Simulation summary

r²SCAN+rVV10 gives ZnInN (space group P4/nmm) a M_tot of 0.00 μB per formula unit.